Y8C3O2 in C2/m, no. 12 by r2SCAN => nearest-neighbour bond length d(Y–O) 2.38 Å, nearest-neighbour bond length d(Y–C) 2.43 Å
Ba2OsH6 in Fm-3m by r2SCAN => dE_g/dP 17.1 meV/GPa, theoretical slope of E_g versus the natural logarithm of volume -0.79 eV, theoretical V(∂E_g^dir/∂V) -1.59 eV, bulk modulus −V(∂P/∂V) 46.1 GPa
Tl2Li2STe3 in C2, no. 5, -1% (001) biaxial strain by evGW@r2SCAN => theoretical smallest valence-to-conduction band gap at the same k-point 1.669 eV
L12 ZnPt3 by r2SCAN => Pt 5d PDOS at E_F (states/eV/Pt atom) 0.91, Zn 3d PDOS at E_F (states/eV/Zn atom) 0.025